Computed values

r²SCAN with the coupling to phonons predicts that Al2Ti5N3 (R-3m) has a linear specific heat coefficient γ<sub>el</sub> (r2SCAN, incl. any SOC correction) of 16.56 mJ/(mol K²).

r²SCAN with the coupling to phonons gives tetragonal SrNi<sub>2</sub>Si<sub>2</sub>N (I4/mmm) a linear specific heat coefficient γ<sub>el</sub> (r2SCAN, incl. any SOC correction) of 5.81 mJ/(mol K²).

r²SCAN with the coupling to phonons gives Nb3VB8 (P6/mmm) (spin-orbit: if heavy) a linear specific heat coefficient γ<sub>el</sub> (r2SCAN, incl. any SOC correction) of 17.75 mJ/(mol K²).

r²SCAN with the coupling to phonons predicts that tetragonal MoNi<sub>5</sub>Cu<sub>2</sub> (I4/mmm) (spin-orbit: if heavy) has a linear specific heat coefficient γ<sub>el</sub> (r2SCAN, incl. any SOC correction) of 25.13 mJ/(mol K²).

Eliashberg theory (on r²SCAN's linear response, with PBEsol's spin-orbit correction) predicts that hexagonal Zr<sub>6</sub>RhBi<sub>2</sub> (P-62m) has a linear specific heat coefficient γ<sub>el</sub> (r2SCAN, incl. any SOC correction) of 18.33 mJ/(mol K²), an anisotropic Migdal–Eliashberg critical temperature T<sub>c</sub> (r²SCAN, SOC-corrected where applicable) of 0.5 K, an electron-phonon coupling constant λ of 0.43, an isotropic Eliashberg T<sub>c</sub> of 0.4 K, a London magnetic penetration depth of the defect-free crystal (r2SCAN plus any SOC correction) of 72 nm and a ξ<sub>0</sub> (clean limit) of 888.3 nm.

r²SCAN with the coupling to phonons gives trigonal LiSc<sub>3</sub>Ru<sub>2</sub> (P-3m1) (spin-orbit: if heavy) a linear specific heat coefficient γ<sub>el</sub> (r2SCAN, incl. any SOC correction) of 8.30 mJ/(mol K²).

Eliashberg theory (on r²SCAN's linear response, with PBEsol's spin-orbit correction) gives tetragonal WZnAl<sub>2</sub> (I4/mmm) a linear specific heat coefficient γ<sub>el</sub> (r2SCAN, incl. any SOC correction) of 0.65 mJ/(mol K²), an anisotropic Migdal–Eliashberg critical temperature T<sub>c</sub> (r²SCAN, SOC-corrected where applicable) of 0.0 K, an electron-phonon coupling strength from r²SCAN with any correction for spin-orbit interaction of 0.06, an isotropic Eliashberg T<sub>c</sub> (r2SCAN, SOC-corrected where applicable) of 0.0 K, an electron–phonon coupling constant times mean square phonon energy of 45.8 meV² and an Allen-Dynes logarithmic average frequency ω<sub>ln</sub> (r2SCAN, any SOC correction included) of 21.2 meV.